## Pd4Ag5 [C2/m], -1.5% biaxial strain in the (001) plane
PET-MAD-S 1.6 (machine-learned potential) results
energy relative to the unstrained cell: 3.932 meV/atom
mean in-plane stress, positive in tension: -2.599 GPa